Computed values

r2SCAN gives MgCoRu2C (magnesium cobalt ruthenium carbide) [P4/mmm] an EFG Vzz (C) of 0.75 ×10²¹ V/m² and a ηQ(C) of 0.00.